Simulation summary

Ti3S [Cmcm]
functional: r²SCAN
volume of the conventional unit cell: 240.0 Å³
number of formula units Z: 4
volume per atom: 15.00 Å³

caesium antimony bromide (Cs<sub>3</sub>Sb<sub>2</sub>Br<sub>9</sub>) [P-3m1]
functional: MACE-MPA-0 (machine-learned potential)
cell volume V (14 atoms): 573.1 Å³